First-principles data

We ran DFT-r2SCAN on C14 Laves phase ZrFe2 and found that its interband part of Im ε(ω) at a photon energy of 3 eV is 17 and its interband part of Im ε(ω) at a photon energy of 5 eV is 10.
We ran optB88-vdW on In2TiF6 (C2/m) (remark: doubtful: it relaxed to a cell whose proportions differ from the given one's by over 8%) and found that its lowest optical-branch frequency at the BZ center (negative for an imaginary mode) is -36.69 cm⁻¹.